* HfO2: monoclinic HfO2 with 1 C, 1 F and 3 H added, and 1 O removed, structure 4f225f: PBEsol energy change from the start -3.70 eV
* Al2O3: α-Al2O3 with 4 N added and 2 O removed, in charge state −2, structure a47340: PBEsol energy change from the start -2.43 eV
* MgO: MgO with 2 B and 1 N added, and 1 Mg and 1 O removed, in charge state +1, structure 4294b3: PBEsol energy change from the start -2.57 eV
* Si: silicon with 1 B, 1 P and 1 H added, and 1 Si removed, in charge state +1, structure c67777: PBEsol energy change from the start -0.24 eV
* SiC: 4H-SiC with 1 Al and 3 C added, and 3 Si removed, structure 59e288: PBEsol energy change from the start -12.72 eV